Simulation summary

Within hybrid DFT (HSE06), La₂Ir₂ZnPd (C2/m) is found to have a cell volume (12 atoms) of 231.1 Å³.